Calculated properties

compound  symmetry  method  resistivity change with the assumed scattering rate scaled by 0.1 [%]  paramagnetic DMFT electronic thermal conductivity at 600 K [W m-1 K-1]
triclinic Fe3Mg2GeSi2N8  P1  r2SCAN+DMFT at 600 K with a fixed double counting  29  0.7